DFT results

* TaSe2 [P-3]: r2SCAN+rVV10 net moment 0.00 μB per formula unit
* orthorhombic YWSbO₆ [P2₁2₁2₁, No. 19]: HSE06 net moment per formula unit 0.00 μB
* monoclinic Ge₂Te₃ [C2/m, No. 12]: r2SCAN+U+rVV10 total spin moment 0.00 μB per formula unit
* monoclinic CoBTe₃ [C2/m, No. 12]: r2SCAN+rVV10 net moment 0.55 μB/formula unit
* tetragonal manganese(II) telluride [P4/nmm, No. 129]: PBEsol+SOC (remark: not the ground state) total magnetic moment 1.67 μB/formula unit
* NbVP4 [Cm]: r2SCAN magnetic moment 0.00 μB per formula unit
* MgNi2O4 [I41/a]: PBEsol total spin moment per formula unit 2.00 μB
* orthorhombic BiSc₃S₆ [Pnma, No. 62]: r2SCAN magnetic moment per formula unit 0.00 μB
* hexagonal UTaN₂ [P6₃/mmc, No. 194]: r2SCAN (remark: the magnetic order is undecided) magnetic moment 1.43 μB/formula unit
* Co2Ni3P3 [Pbam]: r2SCAN total magnetic moment per formula unit 0.00 μB
* hexagonal HfMo₂ [P6₃/mmc, No. 194]: r2SCAN+rVV10 magnetic moment 0.00 μB per formula unit
* orthorhombic Ca₄Ga₃Si₅ [Pmm2, No. 25]: r2SCAN total magnetic moment per formula unit 0.00 μB